Calculated properties

## film of Nd(0001) on RbBr(100)
r2SCAN+rVV10 results
minimum atom–atom distance between film and substrate: 3.19 Å
interface dipole: 1.95 eV